## In12NbO28Sb3 (#12)
HSE06 results
conventional cell volume (Z = 2): 1067 Å³

## Fe2IrSi (#166)
r2SCAN results
unit cell volume (hexagonal axes, Z = 6): 292.1 Å³
volume per atom: 12.17 Å³

## O4SiSn (#20)
SevenNet-0 (machine-learned potential) results
volume of the conventional unit cell: 427.1 Å³
number of formula units Z: 4

## HgTe (#154)
optB88-vdW results
cell volume (Z = 3): 189.2 Å³

## Be15Co8Ti6 (#225)
PBE results
cell volume (Z = 4): 1198 Å³

## H2Hf3Mg2N8Ta2 (#164)
r2SCAN results
unit cell volume (Z = 1): 177.8 Å³

## Al2NaSi2 (#164)
r2SCAN results
unit cell volume: 106.8 Å³
number of formula units Z: 1

## antiperovskite CMgNi3
PBE results
unit cell volume (Z = 1): 55.76 Å³
volume per atom: 11.15 Å³

## Eu3Ni13B2 (P6/mmm)
r2SCAN results
cell volume: 232.6 Å³
number of atoms in the cell: 18

## Pd3In2S2 (R-3m)
PBEsol results
cell volume (hexagonal axes, 21 atoms): 385.6 Å³
volume per atom: 18.36 Å³

## CuAu-ordered CuInS2 (P-4m2)
PBEsol results
conventional cell volume (Z = 1): 83.17 Å³

## GeNZr2 (#194)
r²SCAN+rVV10 results
unit cell volume: 126.3 Å³
number of atoms in the cell: 8
volume per atom: 15.78 Å³

## Al3Ga5O14Pd (#146)
r2SCAN results
unit-cell volume (hexagonal axes, 69 atoms): 699.0 Å³

## F2O6ScSe2Y (#6)
PBEsol results
volume of the unit cell (Z = 1): 183.4 Å³

## GaO2Sn (#12)
r²SCAN+rVV10 results
volume of the conventional unit cell: 2341 Å³
number of atoms in the cell: 160

## Cs2AgBiI4Br2 (I4/mmm)
PBEsol results
cell volume (20 atoms): 799.3 Å³
volume per atom: 39.97 Å³